r²SCAN run on orthorhombic CsMoO2(PO4) (space group Fddd) finished: electron self-trapping energy = 0.84 eV, depth of the self-trapped electron's level = 1.79 eV, depth of the level of an electron self-trapped on Mo = 1.79 eV